First-principles data

[a learned potential, harmonic, on a structure that the potential relaxed and DFT didn't] Ca4Ge3O14Si2 (P321, No. 150): upper-to-lower edge frequency ratio of the lowest phonon band gap (machine-learning potential, 1 if no gap) = 1.14, MLIP zero-point energy E_ZPE = 78.8 meV/atom, vibrational entropy at 298 K by a learned potential = 419 J/(mol K)
[a learned potential, harmonic, on a structure that the potential relaxed and DFT didn't] Ga4NiY (Cmcm, No. 63), element: Ni: upper-to-lower edge frequency ratio of the lowest phonon band gap (machine-learning potential, 1 if no gap) = 1, MLIP zero-point energy E_ZPE = 28.2 meV/atom, vibrational entropy at 298 K by a learned potential = 213.0 J/(mol K), average vibrational frequency of Ni from a machine-learning potential = 196 cm⁻¹, √⟨u²⟩ per Cartesian direction for Ni at T = 298 K (machine-learned force field) = 0.079 angstrom